Calculated properties

DFT (LDA) run on RhSeI [P2_1/m] (remark: doubtful: it relaxed to a cell whose proportions differ from the given one's by over 8%) finished: volume of the unit cell (Z = 2) = 143.7 Å³
DFT-PBE run on Al2YLuO6 [Pm] finished: cell volume V = 117.3 Å³, number of atoms in the cell = 10, volume per atom = 11.73 Å³
PET-MAD-S 1.6+D3(BJ) (machine-learned potential) run on ordered Sc0.5In0.5N [R-3m] finished: unit cell volume (hexagonal axes) = 141.2 Å³, number of atoms in the cell = 12, volume per atom = 11.77 Å³
DFT-PBEsol run on Rb3K3OSe2 [Fmm2] finished: volume of the conventional unit cell (Z = 4) = 1100 Å³, volume per atom = 30.55 Å³
DFT (LDA) run on tantalum ruthenium nitride (Ta2RuN3) [P-6] finished: volume of the conventional unit cell = 65.09 Å³, number of formula units Z = 1
PET-OMAD-S (machine-learned potential) run on CsBr2 [C2/m] finished: unit cell volume (12 atoms) = 531.2 Å³
DFT-PBE run on cobalt copper silicide (CoCuSi2) [Pmn2_1] finished: volume of the unit cell (8 atoms) = 100.5 Å³, volume per atom = 12.56 Å³
MACE-MPA-0 (machine-learned potential) run on indium gallium arsenide (In3Ga2As5) [R3m] finished: cell volume (hexagonal axes) = 823.0 Å³, number of formula units Z = 3
DFT-r2SCAN run on Pt-Be compound PtBe [R-3m] finished: cell volume (hexagonal axes) = 72.72 Å³, number of formula units Z = 3
DFT-r2SCAN run on Ca-Zn-In compound CaZnIn4 [Cmcm] finished: volume of the conventional unit cell = 589.0 Å³, number of formula units Z = 4
DFT-r2SCAN run on hafnium titanium antimonide (Hf2TiSb) [I-42m] finished: volume of the conventional unit cell (Z = 8) = 672.3 Å³, volume per atom = 21.01 Å³
DFT-r2SCAN run on Zr-Co-Ga-Al compound Zr2Co2Ga3Al7 [Pma2] finished: conventional cell volume (28 atoms) = 443.5 Å³
DFT-PBE run on LaCuAl3 [I4mm] finished: cell volume V (10 atoms) = 198.0 Å³, volume per atom = 19.80 Å³
DFT-r2SCAN run on lanthanum nickel phosphide (La3Ni4P4) [Immm] finished: unit-cell volume = 380.8 Å³, number of formula units Z = 2
DFT-r2SCAN run on Ca6PN2Br3 [C2/m] finished: unit cell volume (24 atoms) = 540.5 Å³, volume per atom = 22.52 Å³
PW91 run on cadmium(II) telluride (CdTe) finished: unit cell volume (8 atoms) = 292.7 Å³
DFT-PBEsol run on Re-Pd-Ag compound RePd4Ag [Pmmm] finished: cell volume V = 88.45 Å³, number of formula units Z = 1, volume per atom = 14.74 Å³
SevenNet-l3i5 (machine-learned potential) run on Sc4C2F [R-3m] finished: unit cell volume (hexagonal axes) = 324.5 Å³, number of formula units Z = 3
SevenNet-l3i5 (machine-learned potential) run on Na2MgCl4 [Pbam] finished: cell volume = 321.4 Å³, number of formula units Z = 2
r²SCAN+U run on iron oxide (Fe4O5) [Cmcm] finished: unit cell volume = 361.4 Å³, number of atoms in the cell = 36, volume per atom = 10.04 Å³
rev-vdW-DF2 run on burnt lime (CaO) [P6_3mc] finished: cell volume V = 133.6 Å³, number of formula units Z = 4, volume per atom = 16.70 Å³
r²SCAN+D3(BJ)-ATM run on C12H10Cl2HgN2O4 [P-1] finished: volume of the conventional unit cell (31 atoms) = 345.5 Å³
DFT-r2SCAN run on NbCoSi2 [P4/mmm] finished: unit cell volume (4 atoms) = 52.03 Å³
DFT-r2SCAN run on Ga3O3(BO3) [P6_3/m] finished: unit-cell volume = 201.8 Å³, number of atoms in the cell = 20
optPBE-vdW run on Fe4GaAlN2 [P-6m2] finished: conventional cell volume (8 atoms) = 85.15 Å³, volume per atom = 10.64 Å³
DFT-PBE run on indium gallium arsenide (In2GaAs3) [Cmc2_1] finished: cell volume V = 660.8 Å³, number of atoms in the cell = 24
DFT-r2SCAN run on PtCu2Al [C2/m] finished: conventional cell volume = 104.7 Å³, number of atoms in the cell = 8
SevenNet-l3i5 (machine-learned potential) run on Sr-Ir-Pt compound Sr2IrPt [R3m] finished: unit-cell volume (hexagonal axes, 12 atoms) = 424.2 Å³
DFT-HSE06 run on MnFe5P [P4/mmm] (remark: doubtful: the cell isn't fully relaxed) finished: conventional cell volume (7 atoms) = 100.2 Å³
rev-vdW-DF2 run on Ge2As2Te5 [P-3m1] finished: unit cell volume (9 atoms) = 248.6 Å³
DFT-r2SCAN run on Ni-Pt compound Ni2Pt7 [P-31m] finished: unit cell volume = 131.1 Å³, number of formula units Z = 1
PET-OMat-S (machine-learned potential) run on CuAsTe [Pbcn] finished: unit cell volume (Z = 24) = 1825 Å³